{"formula": "Ca3Zn4Ge2", "sg": "C2/m", "xc": "r2SCAN", "remark": "metallic, and in good metals electrons carry most of the heat", "Pugh ratio (K/G)": 1.33, "longitudinal wave velocity [km s⁻¹]": 4.76, "shear wave velocity [km s⁻¹]": 2.91, "Debye sound velocity v_D [km s⁻¹]": 3.22, "Debye temperature θ_D [K]": 345, "κ_min [W m⁻¹ K⁻¹]": 0.77}
{"formula": "amorphous Ni56Mo21Si23 (at.%)", "xc": "r2SCAN", "remark": "a learned potential made the glass", "mass density ρ_m [g/cc]": 8.27}
{"formula": "PbTi3O7(001) on a TiS2(0001) substrate", "xc": "r2SCAN+rVV10 with HSE06 band edges", "valence-band offset (film minus the substrate) [eV]": -0.777, "conduction-band offset (film minus the substrate) [eV]": 1.90}
{"formula": "niobium monosulfide (0001)", "sg": "P-6m2", "case": "terminated by a half layer of S over Nb", "xc": "r2SCAN", "isotropic part of the surface stress tensor (positive for tension) [N/m]": 2.6}
{"formula": "NbW3O8", "sg": "Fmmm", "xc": "r2SCAN+U", "energy gain ΔE of the spin-spiral (SS) state vs. the lowest collinear state [meV per magnetic atom]": 3.7, "turn angle per unit length of the magnetic spiral [° per nm]": 185, "real-space periodicity of the spiral magnetic order [angstrom]": 19}
{"formula": "Ti4NiAg", "sg": "Cmmm", "xc": "EAM (force field)", "remark": "doubtful: it relaxed to a cell whose proportions differ from the given one's by over 8%", "softest optical mode frequency at q = 0 (negative if unstable) [cm⁻¹]": 130.0}
{"formula": "CsNa2CuBr4", "sg": "Cmcm", "xc": "r2SCAN+rVV10", "d_NN(Cu–Br) [angstrom]": 2.42, "d_NN(Na–Br) [angstrom]": 2.94, "d_NN(Cs–Br) [angstrom]": 3.53}
{"formula": "In2Ga3AlAs6", "sg": "P1", "xc": "r2SCAN", "relative energy E_rel (reference: C222 ordering) [meV atom⁻¹]": -1.145}
{"formula": "Pd3Ga7", "sg": "Im-3m", "xc": "r2SCAN with spin–orbit coupling", "remark": "The undoped crystal's own electrons and holes change the coefficient by 10 μV/K or more up to 10²¹ per cm³ at 300 K, up to 10²¹ at 600 K and up to 10²¹ at 900 K, and the second set's often at heavier doping and lower temperature too. Those values hang on the overlap, and on giving electrons and holes the same relaxation time. HSE06 gives these bands no gap", "intrinsic thermopower at room temperature with a scattering rate proportional to the density of states [μV/K]": -5, "intrinsic thermopower at 600 K with a scattering rate proportional to the density of states [μV/K]": -9, "intrinsic thermopower at 900 K with a scattering rate proportional to the density of states [μV/K]": -13}
{"formula": "LaCu4Al8", "sg": "Immm", "xc": "HSE06", "density of electronic states g(E) within roughly 0.4 eV on either side of the Fermi level [states/eV per atom]": 0.226}
{"formula": "MnPa2S5", "sg": "Pbam", "xc": "HSE06", "computed smallest direct gap [eV]": 0.51}
{"formula": "ordered Ge0.75Si0.25 (101)", "sg": "P-4m2", "case": "terminated by 2 Ge over GeSi, from the bulk band edges", "xc": "HSE06", "E_vac − E_VBM [eV]": 5.0}
{"formula": "La4O4TeS", "sg": "Cmmm", "xc": "PBEsol", "softest optical mode frequency at q = 0 (negative if unstable) [cm⁻¹]": 48.14}
{"formula": "Cu3(P2O7)2", "sg": "P21/c", "xc": "r2SCAN", "enthalpy of formation [eV per atom]": -1.7}
{"formula": "RuRhP", "sg": "F-43m", "xc": "SOGGA", "enthalpy of formation [eV per atom]": -0.6}
{"formula": "Zn2AuInTe4", "sg": "Pc", "case": "temperature: 300, bands: hse06, carriers: electrons, doping: 19", "xc": "r2SCAN's bands fitted to HSE06's (with spin-orbit coupling)", "E_g used (HSE06+SOC) [eV]": 0.87}